First-principles data

r2SCAN+rVV10 run on CrTeSe4 (space group P2/m, no. 10), (100) surface plane, Se-terminated, with Se and CrTe beneath finished: WF = 5.72 eV
r2SCAN run on Mo2CrFe3 (space group R-3m, no. 166) finished: worst-axis ρ_0λ = 21.2 ×10⁻¹⁶ Ω m²
r2SCAN+rVV10 run on ordered NiTe0.5S0.5 (space group P4/nmm, no. 129) finished: theoretical VBM–CBM gap = 0.00 eV
r2SCAN with HSE06 band edges run on hexagonal La2O3 (space group P-3m1, no. 164), titanium dopant on a lanthanum site finished: transition level ε(+/0) measured from the VBM = 4.24 eV, transition level ε(+/0) measured down from the CBM = 1.05 eV, transition level ε(0/−) measured from the VBM = 4.58 eV, transition level ε(0/−) measured down from the CBM = 0.71 eV, transition level ε(−/2−) measured from the VBM = 4.81 eV, transition level ε(−/2−) measured down from the CBM = 0.48 eV
PBEsol run on Na3TeO3F3 (space group R3, no. 146) finished: lowest Γ-point phonon frequency excluding acoustic modes (imaginary reported as negative) = 123.2 cm⁻¹
r2SCAN run on Ti10CoSnSb4 (space group I422, no. 97) finished: zz component of the Co electric-field-gradient tensor in its principal axis system = 1.74 ×10²¹ V/m², asymmetry parameter of the electric field gradient at Co = 0.00, magnitude of C_Q(Co) = 17.6 MHz, Co NQR frequency ν_NQR (highest line) = 3.78 MHz, zz component of the Sn electric-field-gradient tensor in its principal axis system = -0.31 ×10²¹ V/m², asymmetry parameter of the electric field gradient at Sn = 0.00
HSE06+SOC run on Ag2CrO4 (space group Fd-3m, no. 227), positive charge carriers (holes) finished: thermopower at 600 K for a doping level of 1e+18 cm⁻³ = 730 μV/K, thermopower at 600 K for a doping level of 1e+19 cm⁻³ = 533 μV/K, thermopower at 600 K for a doping level of 1e+20 cm⁻³ = 340 μV/K, thermopower at 600 K for a doping level of 1e+21 cm⁻³ = 173 μV/K
r2SCAN run on Tl3InZr2O10 (space group P21/m) finished: D_calc = 8.14 g cm⁻³, energy above the convex hull of competing phases = 80 meV per atom, cohesive energy = 5.01 eV/atom
r2SCAN run on VRh6Al (space group P4/mmm, no. 123) finished: C11 = 468 GPa, C12 = 105 GPa, C13 = 203 GPa, C33 = 381 GPa, C44 = 188 GPa, C66 = 79.8 GPa
r2SCAN run on ZrRh4Pt7 (space group P-1, no. 2) finished: worst-axis ρ_0λ = 13.0 ×10⁻¹⁶ Ω m²
r2SCAN+rVV10 run on Bi3Te (space group Pmm2, no. 25) finished: formation energy from the elements = -0.03 eV/atom
r2SCAN run on Rb3Li2AgF9 (space group P-3m1, no. 164) finished: Ag 4d PDOS at E_F (states/eV/Ag atom) = 2.13, F 2p PDOS at E_F (states/eV/F atom) = 0.46